First-principles data

* Sr5Te2S3 (R-3m): r2SCAN+rVV10 unit-cell volume (hexagonal axes, 30 atoms) 926.4 Å³
* Ag12Zn3Sn (P4/mmm): DFT (PBEsol) volume of the unit cell (Z = 1) 262.7 Å³
* In2SeS (P3m1): PBE+D3(BJ) unit cell volume 219.5 Å³, number of formula units Z 2
* CaHf2Ti2N5 (C2/m): DFT (r2SCAN) conventional cell volume (Z = 4) 446.4 Å³, volume per atom 11.16 Å³
* Sc2CuAl3 (R-3m): DFT (PBEsol) unit cell volume (hexagonal axes) 302.2 Å³, number of formula units Z 3
* cadmium metaborate (I-4): DFT (r2SCAN) unit cell volume (14 atoms) 129.8 Å³
* GaAlP2 (P2/m): DFT (PBEsol) conventional cell volume 164.9 Å³, number of formula units Z 2
* Ca2AuP (Fm-3m): MS2 volume of the conventional unit cell 362.2 Å³, number of atoms in the cell 16
* Cd2SnSiAs4 (I-42m): HSE12s conventional cell volume 416.3 Å³, number of atoms in the cell 16
* wurtzite lithium bromide: DFT (r2SCAN) unit cell volume (4 atoms) 100.1 Å³
* InGa2Sb3 (Cmc21): hybrid DFT (HSE06) cell volume (Z = 4) 740.7 Å³, volume per atom 30.86 Å³
* La2CoAg (P21/m): PET-OMat-S (machine-learned potential) (remark: doubtful: it relaxed to a cell whose proportions differ from the given one's by over 8%) conventional cell volume 206.3 Å³, number of atoms in the cell 8
* InAl2NAs2 (Cm): r2SCAN-L conventional cell volume 232.3 Å³, number of formula units Z 2
* Rb2ZrTeS2 (Cmcm): r2SCAN+rVV10 volume of the unit cell 787.9 Å³, number of atoms in the cell 24, volume per atom 32.83 Å³
* Tb3NbO7 (Amm2): DFT (PBE) unit cell volume 302.9 Å³, number of atoms in the cell 22
* SrMg4Ga2 (Cmmm): DFT (r2SCAN) unit cell volume (Z = 2) 332.4 Å³